Task: estimate the DFT (r2SCAN) result for ordered Hf0.25Zr0.75Mo2 (R3m, rhombohedral).
Answer: worst-axis ρ0λ 14.1 ×10⁻¹⁶ Ω m²

Task: estimate the r2SCAN with HSE06 band edges result for a F(O) center in barium arsenate (R-3m, rhombohedral) (Wyckoff position 6c at (0, 0, 0.33), growth conditions giving the defect its lowest formation energy).
Answer: formation energy in the +1 charge state with the Fermi level at the valence band maximum -2.11 eV, formation energy in the 0 charge state with the Fermi level at the valence band maximum 1.91 eV and formation energy in the -1 charge state with the Fermi level at the valence band maximum 5.09 eV

Task: estimate the DFT (r2SCAN) result for Sc3Pd2Au3 (P-62m).
Answer: bulk elastic modulus 119 GPa

Task: estimate the DFT (r2SCAN) result for LiHg2IO6 (R-3).
Answer: EFG asymmetry (O) 0.51, O quadrupolar coupling magnitude 8.21 MHz and highest pure quadrupole resonance frequency of oxygen 2.35 MHz

Task: estimate the r2SCAN+U result for Hg2PdNpO6 (C2/m, monoclinic).
Answer: Hg 5d electron count per atom (filled states) 9.9, normalized first moment of the occupied Hg 5d projected density of states about the VBM -5.74 eV, Pd 4d electron count per atom (filled states) 8.4, normalized first moment of the occupied Pd 4d projected density of states about the VBM -1.97 eV, Np 6d electron count per atom (filled states) 1.7 and normalized first moment of the occupied Np 6d projected density of states about the VBM -4.34 eV

Task: estimate the DFT (r2SCAN) result for W2Co21B6 (Fm-3m, cubic).
Answer: CIELAB lightness L* 80, color coordinate a* 1, colour coordinate b* 3 and C* 3

Task: estimate the DFT (r2SCAN) result for CrFe2Pd6 (Fmmm, orthorhombic).
Answer: local magnetic moment on Cr -3.21 μ_B and local magnetic moment on Fe 3.46 μ_B

Q: What does WC give for Ta3Ru4Cu (Pmmm, orthorhombic)?
A: The density of states within about 0.2 eV of the Fermi energy is 0.337 states/eV per atom.

Task: estimate the DFT (r2SCAN) result for the (221) surface of Ni4GaSi7 (P-43m) (no spin).
Answer: surface energy per unit area 1.36 J m⁻²

Task: estimate the DFT (r2SCAN) result for TaMoAs2 (Imm2, orthorhombic) (under biaxial strain of +1% in the (100) plane).
Answer: atomic volume 17.0 Å³ per atom

Q: What does r2SCAN with HSE06 band edges give for a Mg(Al) center in cuprous aluminum tetrachloride (P-42c, tetragonal) (defect formation energy minimized over growth conditions) (remark: further charges may be stable)?
A: The midgap formation energy is 0.14 eV.

Q: What does DFT (r2SCAN) give for Cu2MgF6 (Pnnm) (at 300 K)?
A: The lattice thermal conductivity is 4.5 W/m-K, the kL (no isotope scattering) is 4.6 W/m-K, the κ_lat (grain size 100 nm) is 3.5 W/m-K, the thermal diffusivity due to phonons is 1.5 mm²/s, the CV/V is 2.94 MJ/(m³ K) and the heat-capacity-weighted anharmonic phonon linewidth as a percentage of frequency is 3.1.

Task: estimate the r2SCAN+U result for Cs2NaUCl6 (Fm-3m).
Answer: shear modulus 10.9 GPa, modulus of elasticity 27.7 GPa, Poisson's ratio 0.27, ρ 3.72 g cm⁻³, bulk modulus (K) 20.2 GPa and universal anisotropy 0.53

Task: estimate the rVV10 result for a C(As) center in Sb2AsS2 (C2/m, monoclinic) (site fraction 1/6).
Answer: density of states within about 0.4 eV of the Fermi energy 0.130 states/eV per atom

Task: estimate the r2SCAN+rVV10 result for Ba4AuSb2 (R-3m, rhombohedral).
Answer: interband contribution to ε2 at 0.5 eV 8.0, interband contribution to ε2 at 0.75 eV 8.9, interband contribution to ε2 at 1 eV 5.7, interband contribution to ε2 at 1.25 eV 4.0, interband contribution to ε2 at 1.5 eV 2.7 and interband contribution to ε2 at 2 eV 6.3

Q: What does DFT (r2SCAN) give for HoSF (P4/nmm) (at 300 K)?
A: The a-axis lattice thermal conductivity of a single 100 nm grain is 4.0 W/m-K, the grain-interior phonon thermal conductivity parallel to b at 100 nm grain size is 4.0 W/m-K and the intragrain lattice thermal conductivity along c for a grain size of 100 nm is 2.9 W/m-K.

Q: What does DFT (r2SCAN) give for Y8Ni2S (C2/m)?
A: The enthalpy of formation is -0.53 eV per atom.

Q: What does r2SCAN with HSE06 band edges give for a H(i) center in calcium metagermanate perovskite (Pnma, orthorhombic)?
A: The transition level ε(+1/0) measured from the VBM is 3.86 eV and the transition level ε(+1/0) measured down from the CBM is 0.02 eV.

Q: What does r2SCAN+rVV10 give for K2H4TeO6 (C2/c, monoclinic)?
A: The conduction-band mass along the layers is 0.61 m₀, the density of states effective mass for electrons is 0.58 m₀, the 300 K effective density of conduction-band states NC is 1.1e+19 per cm³, the CB1–CB2 separation is 1.40 eV, the effective hole mass for density of states calculations is 30 m₀ and the VB effective density of states at 300 K is 4.2e+21 per cm³.

Task: estimate the r2SCAN+U result for MgV3(P2O7)2 (P21/c, monoclinic).
Answer: enthalpy of formation -2.52 eV per atom

Q: What does r2SCAN with HSE06 band edges give for In vacancy in Ba2InGaO5 (Imma)?
A: The unpaired-electron count n_unp at a net charge of +2 is 1, the unpaired-electron count n_unp at a net charge of 0 is 1, the unpaired-electron count n_unp at a net charge of -2 is 1 and the unpaired-electron count n_unp at a net charge of -3 is 0.00.

Q: What does DFT (r2SCAN) give for BaPu(PO4)2 (C2/m, monoclinic)?
A: The absolute value of the spin moment μS at the Pu site (SOC included) is 3.37 μ_B and the spin contribution to the total magnetic moment with SOC is 3.85 μB per formula unit.

Task: estimate the DFT (r2SCAN) result for LaIr3B2 (P6/mmm).
Answer: real part of the dielectric function at 633 nm 6.7 and ε2 at 633 nm 24

Q: What does r2SCAN with independent particles and HSE06's gap give for potassium stannate (Pnma, orthorhombic) (gap: HSE06, wavelength: 589, thickness: 500)?
A: The polarization-dependent absorption edge shift is 0.42 eV, the absorption coefficient at 589 nm is 0.00 per μm, the photovoltaic efficiency limit for an absorber thickness of 500 nm is 0.0 %, the high-frequency dielectric constant ε∞ in the independent-particle approximation is 2.91 and the reciprocal dispersive power is 31.1.